DFT results

BaAlBO3F2 (P-62c), vacant Ba site (Va_Ba) by r2SCAN with HSE06 band edges → emission bandwidth at room temperature for electron capture by a center of charge -1 0.94 eV
Sb2S3 (C2/m), Sb-on-S antisite (Sb_S), site multiplicity 4, Wyckoff letter i, coordinates 0.13, 0, 1.07 by r2SCAN+rVV10 with HSE06 band edges (remark: further charges may be stable) → emission bandwidth at room temperature for electron capture by a center of charge 0 0.36 eV
Rb2In2Te6O16 (P-1), N substitutional on O (N_O), site multiplicity 2, Wyckoff letter i, coordinates 0.23, 0.57, 0.73 by r2SCAN with HSE06 band edges → emission bandwidth at room temperature for electron capture by a center of charge 0 0.63 eV
GaCdAsS (R3m), Li substitutional on Cd (Li_Cd) by r2SCAN with HSE06 band edges (remark: further charges may be stable) → emission bandwidth at room temperature for electron capture by a center of charge 0 0.45 eV
AuAsO4 (C2/c), N substitutional on O (N_O), 8f (0.02, 0.23, 0.07) by r2SCAN with HSE06 band edges → PL FWHM (300 K, hole capture, initial charge -1) 0.62 eV
C6H5Cl2NaO4S (P21/c), vacant H site (Va_H), reduced coordinates (0.26, 0.67, 0.75), position 4e by r2SCAN+rVV10 with HSE06 band edges → PL FWHM (300 K, hole capture, initial charge -1) 0.63 eV
KLaS2 (R-3m), S vacancy by r2SCAN+rVV10 with HSE06 band edges (remark: further charges may be stable) → PL FWHM (300 K, hole capture, initial charge +1) 0.45 eV
Al2Si2O7 (C2/c), Si vacancy by r2SCAN with HSE06 band edges (remark: further charges may be stable) → PL FWHM (300 K, hole capture, initial charge -3) 0.67 eV
SmRbO2 (R-3m), vacant Rb site (Va_Rb) by r2SCAN with HSE06 band edges (remark: further charges may be stable) → emission bandwidth at room temperature for electron capture by a center of charge 0 0.57 eV
24R-SiC (R3m), B on C's site, site 3a at 0 0 0.24 by r2SCAN with HSE06 band edges → emission bandwidth at room temperature for electron capture by a center of charge 0 0.42 eV
ScF3 (Pm-3m), Mg on Sc's site by r2SCAN with HSE06 band edges (remark: further charges may be stable) → emission bandwidth at room temperature for electron capture by a center of charge 0 0.90 eV
Sr3SbBO3 (P63/mmc), vacant Sb site (Va_Sb) by r2SCAN with HSE06 band edges → emission bandwidth at room temperature for electron capture by a center of charge +2 0.40 eV
V3BiSr2O11 (P-1), F substitutional on O (F_O), site multiplicity 2, Wyckoff letter i, coordinates 0.08, 0.26, 0.97 by r2SCAN with HSE06 band edges → PL FWHM (300 K, hole capture, initial charge 0) 0.73 eV
skutterudite Ge3Ir2S3, O substitutional on S (O_S), 18f (0.03, 0.19, 0.83) by r2SCAN with HSE06 band edges → PL FWHM (300 K, hole capture, initial charge -1) 0.34 eV
Bi2Pt2O7 (Fd-3m), Bi on Pt's site by r2SCAN with HSE06 band edges → PL FWHM (300 K, hole capture, initial charge -1) 0.30 eV
PrOBr (P4/nmm), Se substitutional on Br (Se_Br) by r2SCAN+rVV10 with HSE06 band edges → emission bandwidth at room temperature for electron capture by a center of charge 0 0.49 eV